- As1 Ge1 Te3 in P-31m: r²SCAN+rVV10 heat capacity Cv at 50 K 64.5 J/(mol K), heat capacity Cv at 100 K 98.0 J/(mol K), heat capacity Cv at 200 K 116.0 J/(mol K), heat capacity Cv at 298 K 120.5 J/(mol K), heat capacity Cv at 600 K 123.5 J/(mol K), heat capacity Cv at 1000 K 124.5 J/(mol K)
- B3 C4 Y4 in P-1: DFT (r2SCAN) energy above the ground-state hull 0.0 meV/atom, cohesive energy of the solid 6.56 eV per atom, DOS at the Fermi level 0.17 per eV per atom, bare electronic specific heat coefficient γ 4.4 mJ/(mol K²), mass density 4.73 g/cm3
- CrO2 in R3m, on the lattice of MoO2: PBEsol+DMFT electronic specific heat coefficient Cel/T 4.314 mJ/(mol K²); vs experiment: unstrained CrO2 (P42/mnm): Sommerfeld coefficient 2.499 mJ/(mol K²) (fit including T^3/2 magnon term, specific heat)
- YPt4Sn12 in Im-3: DFT (r2SCAN) energy above the ground-state hull 65 meV/atom, cohesive energy of the solid 4.26 eV per atom, DOS at the Fermi level 0.47 per eV per atom, bare electronic specific heat coefficient γ 19.0 mJ/(mol K²), mass density 9.06 g/cm3, formation energy with SOC -0.366 eV per atom
- F5 K3 Sr1 in P2_1/m: PET-MAD, harmonic, on a structure that the potential relaxed and DFT didn't ω_upper/ω_lower of the lowest phonon gap (MLIP, 1 if none) 1, zero-point energy from a machine-learned potential 33.1 meV/atom, MLIP vibrational entropy S_vib at 298 K 289.8 J/(mol K)
- Ba1 Pd1 Rh1 Sb2(100) in P4/nmm, 7.0 Å thick film: PBEsol+DMFT electronic specific heat coefficient Cel/T 11.775 mJ/(mol K²)
- Mn2TiO6 in P-31m: r²SCAN+U, quasi-harmonic to first order, at constant pressure, with the electrons' part, if any isobaric heat capacity Cp at 300 K from r2SCAN with a Hubbard U correction 161.1 J/(mol K)
- Co2 Cu1 Zr2 in Immm: PBEsol+DMFT electronic specific heat coefficient Cel/T 11.235 mJ/(mol K²)
- Ge2 Ni3 in R-3m: DFT (r2SCAN) energy above the ground-state hull 6 meV/atom, cohesive energy of the solid 4.61 eV per atom, DOS at the Fermi level 0.60 per eV per atom, bare electronic specific heat coefficient γ 7.00 mJ/(mol K²), mass density 8.24 g/cm3
- A15 Cr3Pt in Pm-3n: DFT (r2SCAN) average linear CTE at 300 K 8.327 ×10⁻⁶ K⁻¹, mean Gruneisen parameter ⟨γ⟩ (300 K) 2.196, heat capacity at 300 K under constant pressure 97.96 J/(mol K), 298.15 K entropy 124.84 J/(mol K)
- Ge2 In1 Nd2 in P4/mbm: DFT (r2SCAN) energy above the ground-state hull 0.0 meV/atom, DOS at the Fermi level 0.41 per eV per atom, bare electronic specific heat coefficient γ 4.85 mJ/(mol K²), mass density 7.34 g/cm3
- Pt3 Ru1(110) in P4/mmm, 3.9 Å thick film: PBEsol+DMFT (remark: doubtful: the k-mesh, or the interpolation on it, may be too coarse) electronic specific heat coefficient Cel/T 9.692 mJ/(mol K²)
- O6 Pt3 Sr1 in Cmmm: DFT-PBEsol min. optical phonon freq. at Γ (imag. as negative) 102.2 cm-1, average linear CTE at 300 K 5.372 ×10⁻⁶ K⁻¹, mean Gruneisen parameter ⟨γ⟩ (300 K) 1.210, heat capacity at 300 K under constant pressure 191.1 J/(mol K), 298.15 K entropy 198.6 J/(mol K)
- BiInO3 in Pnma: DFT (r2SCAN) heat capacity Cv at 50 K 25.5 J/(mol K), heat capacity Cv at 100 K 54.5 J/(mol K), heat capacity Cv at 200 K 89.5 J/(mol K), heat capacity Cv at 298 K 105.0 J/(mol K), heat capacity Cv at 600 K 119.0 J/(mol K), heat capacity Cv at 1000 K 122.5 J/(mol K)
- Mg1 Pd2 Sr2 in Fdd2: DFT (r2SCAN) energy above the ground-state hull 9 meV/atom, cohesive energy of the solid 3.27 eV per atom, DOS at the Fermi level 0.39 per eV per atom, bare electronic specific heat coefficient γ 4.65 mJ/(mol K²), mass density 5.29 g/cm3
- In4 La1 Rh2 Sr1 in Amm2: DFT (r2SCAN) energy above the ground-state hull 2 meV/atom, cohesive energy of the solid 3.96 eV per atom, DOS at the Fermi level 0.42 per eV per atom, bare electronic specific heat coefficient γ 7.84 mJ/(mol K²), mass density 7.88 g/cm3